{"formula": "Sr₃WO₆", "sg": "C2/m", "xc": "r2SCAN shifted to the HSE06 gap", "refractive index along the b axis at 589 nm": 2.02, "refractive index for 589 nm light polarised at an angle of 22° to the a-axis": 2.03, "n(589 nm) at 56° from c": 2.05}
{"formula": "Ag₂F₅", "sg": "P1̄", "xc": "DFT-r2SCAN", "bulk-to-shear modulus ratio": 1.87, "longitudinal sound velocity [km/s]": 2.95, "shear-wave speed cs [km/s]": 1.65, "mean sound speed [km/s]": 1.83, "TD [K]": 227, "minimum phonon thermal conductivity [W/(m·K)]": 0.60}
{"formula": "Ra₂CmMoO₆", "sg": "I4/mmm", "xc": "r2SCAN+U shifted to the HSE06 gap", "refractive index n (λ → ∞)": 2.30, "high-frequency relative permittivity": 5.27, "index of refraction at 589 nm": 2.48, "long-wavelength Δn": 0.116, "birefringence at 589 nm": 0.112, "direct optical absorption onset E_onset at 1 μm⁻¹ [eV]": 1.93}
{"formula": "Mg₀.₁₁₄Cd₀.₈₈₆Se", "sg": "P6₃mc", "case": "substitutionally disordered alloy", "xc": "DFT-HSE06", "theoretical energy gap [eV]": 1.79}
{"formula": "MnSbO₄", "sg": "Cmmm", "xc": "r2SCAN+U+rVV10", "ΔEf [eV atom⁻¹]": -1.83}
{"formula": "Ga₅Al₃NSb₇", "sg": "Pmm2", "xc": "DFT (LDA)", "density of states within about 0.4 eV of the Fermi energy [states/eV per atom]": 0.158}
{"formula": "Sc2PtSi2", "sg": "Immm", "xc": "DFT-r2SCAN", "atomic volume [Å³/atom]": 17.1}
{"formula": "Y₃Ir₂Si₂", "sg": "Cmcm", "xc": "DFT-r2SCAN", "rigidity modulus [GPa]": 60.6, "Young's modulus E [GPa]": 157, "Poisson ratio": 0.29, "D_calc [g/cc]": 8.41, "hydrostatic bulk modulus [GPa]": 125, "elastic anisotropy (universal index)": 0.14}
{"formula": "Sc2Co3Pt", "sg": "R-3m", "xc": "DFT-r2SCAN", "plasma frequency ωp [eV]": 3.23, "Fermi velocity vF (rms) [×10⁵ m/s]": 3.60, "ρ0 × λ [×10⁻¹⁶ Ω m²]": 19.5, "smallest principal plasma frequency [eV]": 2.92, "largest intraband plasma frequency [eV]": 3.38, "ρ0λ along the best axis [×10⁻¹⁶ Ω m²]": 18.4}
{"formula": "La₂Zr₂O₇", "sg": "C2/m", "case": "point defect Zrᵢ", "xc": "DD-RSH-CAM", "remark": "further charges may be stable", "ε(+4/+3) − Ev [eV]": 4.37, "Ec − ε(+4/+3) [eV]": 2.83, "ε(+3/+2) − Ev [eV]": 5.19, "Ec − ε(+3/+2) [eV]": 2.01, "ε(+2/+1) − Ev [eV]": 5.81, "Ec − ε(+2/+1) [eV]": 1.40}
{"formula": "Pt₆CuZn₁₀", "sg": "P3̄1m", "xc": "DFT-r2SCAN", "mean Pt Bader volume [Å^3]": 19.9, "mean Cu Bader volume [Å^3]": 12.8, "mean Zn Bader volume [Å^3]": 11.5}
{"formula": "HfTiCoIn", "sg": "P4mm", "case": "uniaxial strain ∥ [110]: -1%", "xc": "DFT-PBEsol", "remark": "doubtful", "net spin moment [μB per atom]": 0.22}
{"formula": "Zr₈FeRh₃", "sg": "C222", "xc": "DFT-r2SCAN", "atomic volume [Å³/atom]": 19.7}
{"formula": "TiNi₆Ga", "sg": "P4/mmm", "xc": "DFT-r2SCAN", "rigidity modulus [GPa]": 94.7, "Young's modulus E [GPa]": 247, "Poisson ratio": 0.30, "D_calc [g/cc]": 8.70, "hydrostatic bulk modulus [GPa]": 210, "elastic anisotropy (universal index)": 1.0}
{"formula": "ZnO", "case": "In_Zn–F_O complex", "xc": "DFT-HSE06", "pairing energy (energy released on pairing) for Fermi level at the valence band maximum [eV]": -0.77, "pairing energy (energy released on pairing) for Fermi level in the middle of the gap [eV]": -0.77, "pairing energy (energy released on pairing) for Fermi level at the conduction band minimum [eV]": -0.56, "pairing energy (energy released on pairing) for neutral defects [eV]": -0.56}
{"formula": "Ti₃Co₂Cu", "sg": "P4/mmm", "xc": "DFT-PBEsol", "lowest zone-center optical phonon frequency (negative if imaginary) [cm^-1]": 81.86}
{"formula": "InSb(110) on Sc₂Si₂O₇(010)", "xc": "r2SCAN+rVV10", "ideal work of separation [J m⁻²]": 0.45, "shortest interatomic distance across the interface [Å]": 2.29, "interface dipole [eV]": 1.12}
{"formula": "LuTiSi", "sg": "P4/nmm", "xc": "DFT-r2SCAN", "unscreened intraband plasma energy [eV]": 2.85, "lowest unscreened intraband plasma energy over electric-field directions [eV]": 1.77, "first (lowest) plasmon energy [eV]": 16.20, "percentage of solar radiation absorbed by an opaque slab [%]": 50, "visible transmittance T_vis at a film thickness of 10 nm [%]": 23, "hyperbolic bandwidth [eV]": 0.00}
{"formula": "Cs4(HSeO4)(HSO4)3", "sg": "P1", "xc": "DFT-r2SCAN", "me* at 18° from the (100) plane normal [m₀]": 1.1, "electron effective mass me* (21° off the b-axis) [m₀]": 1.4, "effective electron mass at 15° to the c direction [m₀]": 1.5}
{"formula": "TaNi₄B₂", "sg": "Cmmm", "xc": "DFT-r2SCAN", "atomic volume [Å³/atom]": 9.8}
{"formula": "C₁₄H₇ClN₄O₅", "sg": "P1̄", "xc": "r2SCAN+rVV10", "effective mass of electrons [m₀]": 9.30}
{"formula": "glassy InGeTe (atomic ratio In:Ge:Te = 14:22:64)", "xc": "r2SCAN+rVV10", "remark": "a learned potential made the glass", "material density [g/cc]": 5.595, "elastic modulus [GPa]": 24.379, "average coordination number": 2.953, "mean bond length [Å]": 2.773, "ΔEf [eV atom⁻¹]": -0.073}
{"formula": "C₅H₆Cl₂GaN", "sg": "P1̄", "xc": "r2SCAN + spin-orbit coupling", "spin splitting of the valence band [meV]": 0.00, "spin-splitting coefficient αVB [eV Å]": 0.00, "magnitude of the conduction-band spin splitting [meV]": 0.00, "SOC-induced spin-splitting parameter α (conduction band) [eV Å]": 0.00}
{"formula": "HfTi3Pd2", "sg": "P4mm", "xc": "DFT-r2SCAN", "partial DOS of Hf 5d states at EF per eV and Hf atom": 0.56, "partial DOS of Ti 3d states at EF per eV and Ti atom": 0.68, "partial DOS of Pd 4d states at EF per eV and Pd atom": 0.22}